{"formula": "BaGe2P2", "sg": "P42mc", "case": "Ge vacancy defect, lattice site 4e (0.17, 0.5, 0.62), growth environment where the defect forms most readily", "xc": "r2SCAN with HSE06 band edges", "formation energy E_f of the defect with charge +2 for a Fermi level at the top of the valence band [eV]": 0.77, "formation energy E_f of the defect with charge +1 for a Fermi level at the top of the valence band [eV]": 1.03, "formation energy E_f of the defect with charge 0 for a Fermi level at the top of the valence band [eV]": 1.39, "formation energy E_f of the defect with charge -2 for a Fermi level at the top of the valence band [eV]": 4.20, "formation energy E_f of the defect with charge -3 for a Fermi level at the top of the valence band [eV]": 5.54, "formation energy E_f of the defect with charge -4 for a Fermi level at the top of the valence band [eV]": 6.60}
{"formula": "CaCu2O4", "sg": "I41/a", "case": "Ca on the Cu site, chemical potential limit: equilibrium with host decomposition phases", "xc": "r2SCAN with HSE06 band edges", "remark": "further charges may be stable", "formation energy E_f of the defect with charge -1 for a Fermi level at the top of the valence band [eV]": 4.35}
{"formula": "spinel zinc gallium oxide", "case": "O self-interstitial, Δμ at the growth limit of lowest defect ΔH_f", "xc": "r2SCAN with HSE06 band edges", "formation energy E_f of the defect with charge +1 for a Fermi level at the top of the valence band [eV]": 2.25, "formation energy E_f of the defect with charge 0 for a Fermi level at the top of the valence band [eV]": 3.60, "formation energy E_f of the defect with charge -1 for a Fermi level at the top of the valence band [eV]": 7.61, "formation energy E_f of the defect with charge -2 for a Fermi level at the top of the valence band [eV]": 11.95}
{"formula": "BiLuO3", "sg": "Pnma", "case": "Bi self-interstitial, Δμ at the growth limit of lowest defect ΔH_f", "xc": "r2SCAN with HSE06 band edges", "remark": "further charges may be stable", "formation energy E_f of the defect with charge +5 for a Fermi level at the top of the valence band [eV]": -0.24, "formation energy E_f of the defect with charge +4 for a Fermi level at the top of the valence band [eV]": 0.21, "formation energy E_f of the defect with charge +3 for a Fermi level at the top of the valence band [eV]": 0.61, "formation energy E_f of the defect with charge +2 for a Fermi level at the top of the valence band [eV]": 2.46, "formation energy E_f of the defect with charge +1 for a Fermi level at the top of the valence band [eV]": 4.23}